When lithium substituting for magnesium in α-magnesium silver antimonide is calculated with HSE06, the (0/-) acceptor level above the valence band is 0.00 eV and the (0/-) acceptor level below the conduction band is 0.30 eV.

When silicon substituting for gallium in tetragonal silver gallium telluride (I-42d) is calculated with HSE06, the (+/0) donor level above the valence band is 1.27 eV, the (+/0) donor level below the conduction band is 0.00 eV, the (0/-) acceptor level above the valence band is 1.27 eV and the (0/-) acceptor level below the conduction band is 0.00 eV.

We ran r2SCAN with HSE06 band edges on the oxygen vacancy in hexagonal Sr3BO3P (P63/mmc) and found that its (2+/+) double donor level above the valence band is 0.50 eV, its (2+/+) double donor level below the conduction band is 2.41 eV, its (+/0) donor level above the valence band is 1.09 eV and its (+/0) donor level below the conduction band is 1.82 eV.

When antisite sulfur on the aluminum sublattice in rhombohedral magnesium thioaluminate (R-3m) is calculated with HSE06, the (+/0) donor level above the valence band is 0.12 eV, the (+/0) donor level below the conduction band is 2.86 eV, the (0/-) acceptor level above the valence band is 0.87 eV, the (0/-) acceptor level below the conduction band is 2.11 eV, the (-/2-) double acceptor level above the valence band is 2.10 eV and the (-/2-) double acceptor level below the conduction band is 0.89 eV.

When a hydrogen interstitial in β-tin tetraborate is calculated with DD-RSH-CAM, the (+/-) transition level above the valence band is 3.96 eV and the (+/-) transition level below the conduction band is 1.93 eV.

We ran r2SCAN with HSE06 band edges on the strontium vacancy in monoclinic MgSr2TeO6 (C2/m) and found that its (-/2-) double acceptor level above the valence band is 1.34 eV and its (-/2-) double acceptor level below the conduction band is 3.24 eV.

When interstitial calcium in scheelite calcium tungsten oxide is calculated with r2SCAN with HSE06 band edges (remark: further charges may be stable), the (2+/+) double donor level above the valence band is 3.86 eV, the (2+/+) double donor level below the conduction band is 1.82 eV and the (+/0) donor level above the valence band is 4.55 eV.

We ran HSE06 on neodymium substituting for mercury in wurtzite-stannite HgCu2SiSe4 (remark: 4f levels left out) and found that its (+/0) donor level above the valence band is 1.05 eV and its (+/0) donor level below the conduction band is 0.00 eV.

We ran r2SCAN with HSE06 band edges on potassium substituting for cesium in beta-Cs2I4O11 (on the 4e position, fractional coordinates 0.37, 0.25, 0.43) and found that its (0/2-) transition level above the valence band is 3.02 eV and its (0/2-) transition level below the conduction band is 1.31 eV.

We ran HSE06 on a defect pair of aluminum substituting for germanium and nitrogen substituting for oxygen in tetragonal germania (remark: Al_Ge–N_O(+4) may not be converged; Al_Ge–N_O(+3) has rearranged away from the named sites) and found that its (4+/3+) transition level above the valence band is 0.73 eV and its (4+/3+) transition level below the conduction band is 3.01 eV.

We ran HSE06 on antisite lanthanum on the gallium sublattice in orthorhombic GaLa3O6 (Cmc21) and found that its (+/0) donor level above the valence band is 0.80 eV, its (+/0) donor level below the conduction band is 4.68 eV, its (0/2-) transition level above the valence band is 4.60 eV, its (0/2-) transition level below the conduction band is 0.88 eV, its (2-/4-) transition level above the valence band is 4.73 eV and its (2-/4-) transition level below the conduction band is 0.75 eV.

We ran r2SCAN on selenium substituting for aluminum in a-Al–O (40 at.% Al and 60 at.% O) (averaged over sites) (remark: the same calculation in HSE06 failed its lab check; a learned potential made the glass) and found that its (3+/2+) triple donor level above the valence band is -0.83 eV, its (2+/+) double donor level above the valence band is -0.51 eV, its (+/0) donor level above the valence band is 1.97 eV and its (3+/+) transition level above the valence band is -0.67 eV.

We ran r2SCAN+rVV10 with HSE06 band edges on praseodymium substituting for indium in trigonal In2Mg2Se5 (P-3m1) (remark: 4f levels left out) and found that its (+/0) donor level above the valence band is 0.09 eV and its (+/0) donor level below the conduction band is 1.36 eV.

When a hydrogen interstitial in tetragonal SnIn2MgAs4 (I-42m) is calculated with r2SCAN+rVV10 with HSE06 band edges, the (+/0) donor level above the valence band is 0.91 eV and the (+/0) donor level below the conduction band is 0.01 eV.

We ran HSE06 on S vacancy in Ge8Se7S (P-1) and found that its (2+/0) transition level above the valence band is 0.58 eV, its (2+/0) transition level below the conduction band is 0.85 eV, its (0/-) acceptor level above the valence band is 0.87 eV, its (0/-) acceptor level below the conduction band is 0.56 eV, its (-/2-) double acceptor level above the valence band is 1.02 eV and its (-/2-) double acceptor level below the conduction band is 0.41 eV.

We ran HSE06 on fluorine substituting for selenium in rhombohedral ZnMgSe2 (R3m) (Wyckoff site 3a, x = 0, y = 0, z = 0.62) and found that its (+/-) transition level above the valence band is 2.58 eV and its (+/-) transition level below the conduction band is 0.19 eV.

We ran r2SCAN on Zn on Ga's site next to a vacancy of In in InGaZnO4 (P2/m) (an ordered alloy) (remark: Zn_Ga–v_In(-4) can rearrange into a lower defect; Zn_Ga–v_In(-4) may not be converged; Zn_Ga–v_In can rearrange into a lower defect) and found that its (3-/4-) transition level above the valence band is 1.18 eV.

When interstitial H in Mg2HgZnSe4 (I-42m) is calculated with HSE06, the (+/-) transition level above the valence band is 1.89 eV and the (+/-) transition level below the conduction band is 0.25 eV.

When a defect pair of calcium substituting for hafnium and tin substituting for hafnium in monoclinic hafnia is calculated with PBE0 (remark: some electrons of Ca_Hf–Sn_Hf(-4) may be the host's own), the (2-/4-) transition level above the valence band is 5.32 eV.

When vanadium substituting for cadmium in rhombohedral CdHgTeSe (R3m) is calculated with r2SCAN+rVV10 with HSE06 band edges (remark: further charges may be stable), the (+/0) donor level above the valence band is 0.36 eV and the (+/0) donor level below the conduction band is 0.04 eV.

When Mg on In's site in InGaN2 (Pmc21) is calculated with HSE06, the (0/-) acceptor level above the valence band is 0.05 eV and the (0/-) acceptor level below the conduction band is 1.54 eV.

We ran HSE06 on the hydrogen vacancy in monoclinic C6H11N3 (C2/c) (8f site at (0.25, 0.42, 0.23)) and found that its (+/0) donor level above the valence band is 2.25 eV, its (+/0) donor level below the conduction band is 3.12 eV, its (0/-) acceptor level above the valence band is 4.35 eV and its (0/-) acceptor level below the conduction band is 1.02 eV.

When chlorine substituting for oxygen in orthorhombic gallium(III) oxide (Pbcn) (8d site (0.15, 0.39, 0.4)) is calculated with HSE06, the (+/0) donor level above the valence band is 4.28 eV and the (+/0) donor level below the conduction band is 0.01 eV.

When a hydrogen interstitial in monoclinic W2BaTeO9 (P21) is calculated with HSE06, the (+/0) donor level above the valence band is 3.53 eV, the (+/0) donor level below the conduction band is 1.08 eV, the (0/-) acceptor level above the valence band is 3.76 eV and the (0/-) acceptor level below the conduction band is 0.85 eV.

When a hydrogen interstitial in monoclinic TiLiF5 (C2/c) is calculated with r2SCAN with HSE06 band edges, the (+/0) donor level above the valence band is 5.28 eV and the (0/-) acceptor level above the valence band is 6.23 eV.

When fluorine substituting for oxygen in rhombohedral SrZr4As6O24 (R-3) (18f site at (0.08, 0.22, 0.7)) is calculated with HSE06, the (+/-) transition level above the valence band is 3.11 eV and the (+/-) transition level below the conduction band is 3.30 eV.

We ran DD-RSH-CAM on the silicon vacancy in tetragonal Ga2SiSe (I-42d) (remark: further charges may be stable) and found that its (2+/0) transition level above the valence band is 0.53 eV, its (2+/0) transition level below the conduction band is 1.30 eV, its (0/-) acceptor level above the valence band is 0.67 eV, its (0/-) acceptor level below the conduction band is 1.15 eV, its (-/2-) double acceptor level above the valence band is 0.85 eV and its (-/2-) double acceptor level below the conduction band is 0.98 eV.

When interstitial sulfur in CuAu-ordered copper aluminum sulfide is calculated with r2SCAN with HSE06 band edges (remark: further charges may be stable), the (0/2-) transition level above the valence band is 2.05 eV and the (0/2-) transition level below the conduction band is 0.70 eV.

When a defect pair of gallium substituting for aluminum and sulfur substituting for nitrogen in wurtzite aluminum nitride is calculated with HSE06, the (+/0) donor level above the valence band is 5.18 eV, the (+/0) donor level below the conduction band is 0.41 eV, the (0/-) acceptor level above the valence band is 5.29 eV and the (0/-) acceptor level below the conduction band is 0.31 eV.

When lanthanum substituting for barium in rhombohedral SrBaO2 (R-3m) is calculated with DD-RSH-CAM, the (+/0) donor level above the valence band is 5.38 eV and the (+/0) donor level below the conduction band is 0.00 eV.

We ran r2SCAN with HSE06 band edges on the phosphorus vacancy in monoclinic Al2Ca3P4 (C2/c) (8f site at (0.16, 0.09, 0.94)) and found that its (0/-) acceptor level above the valence band is 1.70 eV and its (0/-) acceptor level below the conduction band is 0.23 eV.

We ran r2SCAN with HSE06 band edges on Si vacancy in Ca2ZrTiSi2O10 (P-1) (remark: further charges may be stable) and found that its (0/3-) transition level above the valence band is 2.21 eV, its (0/3-) transition level below the conduction band is 2.80 eV, its (3-/4-) transition level above the valence band is 2.54 eV and its (3-/4-) transition level below the conduction band is 2.47 eV.